crystal, space group, functional, result
Cs₂HgSe₂, No. 55, HSEsol, unit-cell volume 400.3 Å³; number of formula units Z 2
ScCoNi₂, No. 166, DFT-PBE, unit-cell volume (hexagonal axes) 462.6 Å³; number of atoms in the cell 36
Ta₃Hf₂MnSb₂, No. 6, DFT-PBE, unit-cell volume 150.7 Å³; number of formula units Z 1
BaScSi, No. 129, DFT-r2SCAN, unit-cell volume 175.2 Å³; number of formula units Z 2
CoPd₇Pt, No. 44, EAM (force field), unit-cell volume 257.9 Å³; number of formula units Z 2; volume per atom 14.33 Å³
Ga₂TeSe, No. 186, PBE+D3(BJ), unit-cell volume 218.3 Å³; number of formula units Z 2
cobaltite (cobalt arsenide sulfide), -, r²SCAN+rVV10, unit-cell volume (12 atoms) 170.3 Å³
Cu₂SnTe₂S, No. 44, DFT-PBEsol, unit-cell volume (12 atoms) 299.8 Å³; volume per atom 24.98 Å³